Calculated properties

## Cu1 Ge3 Ir4 Y2 (space group No. 115)
r2SCAN results
bandgap calculated with spin–orbit coupling (SOC): 0.00 eV

## Sc2HfGa5 (space group I4mm)
r2SCAN results
bandgap calculated with spin–orbit coupling (SOC): 0.00 eV

## Ti3Ta3Sn2 (space group Pmm2)
r2SCAN results
bandgap calculated with spin–orbit coupling (SOC): 0.00 eV

## Hf1 Pt3 Si4 Y2 (space group No. 115)
r2SCAN results
bandgap calculated with spin–orbit coupling (SOC): 0.00 eV

## Au4 In1 Sc5 (space group No. 123)
r2SCAN results
bandgap calculated with spin–orbit coupling (SOC): 0.00 eV

## Os2 Si2 Y1 (space group No. 139)
r2SCAN results
bandgap calculated with spin–orbit coupling (SOC): 0.00 eV

## AlN0.967As0.033 (space group No. 186), configurationally random alloy
HSE06 results
bandgap calculated with spin–orbit coupling (SOC): 4.28 eV

## V12Pt3Al (space group Pmmm)
r2SCAN results
bandgap calculated with spin–orbit coupling (SOC): 0.00 eV

## Au5 Bi1 (space group No. 65)
HSE06 results
bandgap calculated with spin–orbit coupling (SOC): 0.00 eV

## B6 Ta1 Ti2 (space group No. 191)
r2SCAN results
bandgap calculated with spin–orbit coupling (SOC): 0.00 eV

## Al1 La4 N1 Sb1 (space group No. 63)
r2SCAN+rVV10 results
bandgap calculated with spin–orbit coupling (SOC): 0.00 eV

## Ba2 In1 Ir1 O6 (space group No. 225)
r2SCAN results
bandgap calculated with spin–orbit coupling (SOC): 0.00 eV

## HfZr5Ru6 (space group Immm)
r2SCAN results
bandgap calculated with spin–orbit coupling (SOC): 0.00 eV